At the a learned potential, harmonic, at constant volume, on a structure that the potential relaxed and DFT didn't level, LiRuAl2 [Fm-3m] shows a harmonic heat capacity at 298 K by a learned potential of 85.2 J/(mol K).
According to a learned potential, harmonic, at constant volume, on a structure that the potential relaxed and DFT didn't, NaAgGa2Se4 [I-4] (element: Ag) has a harmonic heat capacity at 298 K by a learned potential of 188.8 J/(mol K).
Experiment gives AlI3 (P21/c) a heat capacity of 98.7 J/(mol K) (single crystal, 298 K). At the a learned potential, harmonic, at constant volume, on a structure that the potential relaxed and DFT didn't level, AlI3 [P2_1/c] shows a harmonic heat capacity at 298 K by a learned potential of 94.0 J/(mol K).
At the a learned potential, harmonic, at constant volume, on a structure that the potential relaxed and DFT didn't level, Li7Ba2Au [R3m] (element: Ba) shows a harmonic heat capacity at 298 K by a learned potential of 230 J/(mol K).
At the a learned potential, harmonic, at constant volume, on a structure that the potential relaxed and DFT didn't level, Nd2ZnGa [Fm-3m] shows a harmonic heat capacity at 298 K by a learned potential of 97.6 J/(mol K).
At the a learned potential, harmonic, at constant volume, on a structure that the potential relaxed and DFT didn't level, Y2Zr3O9 [P1] shows a harmonic heat capacity at 298 K by a learned potential of 267 J/(mol K).
At the a learned potential, harmonic, at constant volume, on a structure that the potential relaxed and DFT didn't level, KSrCoF6 [P-1] shows a harmonic heat capacity at 298 K by a learned potential of 190.8 J/(mol K).
According to a learned potential, harmonic, at constant volume, on a structure that the potential relaxed and DFT didn't, Mg3B5H21 [Cc] has a harmonic heat capacity at 298 K by a learned potential of 287 J/(mol K).
According to a learned potential, harmonic, at constant volume, on a structure that the potential relaxed and DFT didn't, SrCaRh2Si4 [Amm2] (element: Rh) has a harmonic heat capacity at 298 K by a learned potential of 180.8 J/(mol K).
At the a learned potential, harmonic, at constant volume, on a structure that the potential relaxed and DFT didn't level, NBrO2F4 [C2/m] shows a harmonic heat capacity at 298 K by a learned potential of 156.0 J/(mol K).
According to PET-MAD, harmonic, at constant volume, on a structure that the potential relaxed and DFT didn't, AcCdInO4 [Pnma] has a harmonic heat capacity at 298 K by a learned potential of 148.4 J/(mol K).
At the a learned potential, harmonic, at constant volume, on a structure that the potential relaxed and DFT didn't level, MgPt2Be [P4/mmm] (element: Pt) shows a harmonic heat capacity at 298 K by a learned potential of 88.4 J/(mol K).
At the a learned potential, harmonic, at constant volume, on a structure that the potential relaxed and DFT didn't level, ScPd2Si2 [I4/mmm] (element: Sc) shows a harmonic heat capacity at 298 K by a learned potential of 112.5 J/(mol K).
According to a learned potential, harmonic, at constant volume, on a structure that the potential relaxed and DFT didn't, Sc2AgBe [Fm-3m] has a harmonic heat capacity at 298 K by a learned potential of 91.6 J/(mol K).
According to a learned potential, harmonic, at constant volume, on a structure that the potential relaxed and DFT didn't, NaAu4Al4 [I422] (element: Na) has a harmonic heat capacity at 298 K by a learned potential of 207.9 J/(mol K).
According to a learned potential, harmonic, at constant volume, on a structure that the potential relaxed and DFT didn't, AgLaTe2 [P-42_1m] has a harmonic heat capacity at 298 K by a learned potential of 98.0 J/(mol K).
According to a learned potential, harmonic, at constant volume, on a structure that the potential relaxed and DFT didn't, Cs2FeF5 [P4/mmm] has a harmonic heat capacity at 298 K by a learned potential of 176.8 J/(mol K).
At the a learned potential, harmonic, at constant volume, on a structure that the potential relaxed and DFT didn't level, ZrAsP [P4/nmm] shows a harmonic heat capacity at 298 K by a learned potential of 68.4 J/(mol K).
At the PET-OMat, harmonic, at constant volume, on a structure that the potential relaxed and DFT didn't level, Na2Mn3F12 [R-3] shows a harmonic heat capacity at 298 K by a learned potential of 357 J/(mol K).
According to a learned potential, harmonic, at constant volume, on a structure that the potential relaxed and DFT didn't, Cs2BIBr6 [C2/c] has a harmonic heat capacity at 298 K by a learned potential of 232 J/(mol K).
At the a learned potential, harmonic, at constant volume, on a structure that the potential relaxed and DFT didn't level, Cs2AgAlC6 [Pmm2] shows a harmonic heat capacity at 298 K by a learned potential of 191 J/(mol K).
At the PET-MAD, harmonic, at constant volume, on a structure that the potential relaxed and DFT didn't level, Th6Pd5Au3 [R3] shows a harmonic heat capacity at 298 K by a learned potential of 344 J/(mol K).
When CaFe2O4 (Pnma) is measured, the heat capacity is 153.6 J/(mol K) (298 K). At the a learned potential, harmonic, at constant volume, on a structure that the potential relaxed and DFT didn't level, cubic spinel CaFe2O4 shows a harmonic heat capacity at 298 K by a learned potential of 137.2 J/(mol K).
In experiments on Li2BeF4 (R-3), the heat capacity is 134.7 J/(mol K) (300 K). According to a learned potential, harmonic, at constant volume, on a structure that the potential relaxed and DFT didn't, Li2BeF4 [Cmcm] has a harmonic heat capacity at 298 K by a learned potential of 129.5 J/(mol K).
At the a learned potential, harmonic, at constant volume, on a structure that the potential relaxed and DFT didn't level, Pb4B5P5O24 [R3] shows a harmonic heat capacity at 298 K by a learned potential of 570 J/(mol K).
According to a learned potential, harmonic, at constant volume, on a structure that the potential relaxed and DFT didn't, Li2CdCl4 [Pc] has a harmonic heat capacity at 298 K by a learned potential of 161.0 J/(mol K).
According to a learned potential, harmonic, at constant volume, on a structure that the potential relaxed and DFT didn't, LuPdZn [P-62m] has a harmonic heat capacity at 298 K by a learned potential of 72.9 J/(mol K).
According to a learned potential, harmonic, at constant volume, on a structure that the potential relaxed and DFT didn't, LiTl2CuS2 [P-4m2] (element: Cu) has a harmonic heat capacity at 298 K by a learned potential of 138.6 J/(mol K).
According to a learned potential, harmonic, at constant volume, on a structure that the potential relaxed and DFT didn't, SnGeRu2Se2 [Pm] (element: Sn) has a harmonic heat capacity at 298 K by a learned potential of 138.6 J/(mol K).
According to a learned potential, harmonic, at constant volume, on a structure that the potential relaxed and DFT didn't, Ca3MgSiO6 [R-3c] (element: Ca) has a harmonic heat capacity at 298 K by a learned potential of 202 J/(mol K).
According to a learned potential, harmonic, at constant volume, on a structure that the potential relaxed and DFT didn't, Li3PS4 [P-43m] has a harmonic heat capacity at 298 K by a learned potential of 164.8 J/(mol K).
At the a learned potential, harmonic, at constant volume, on a structure that the potential relaxed and DFT didn't level, GeIr2OsSe5 [Pca2_1] (element: Ge) shows a harmonic heat capacity at 298 K by a learned potential of 207.0 J/(mol K).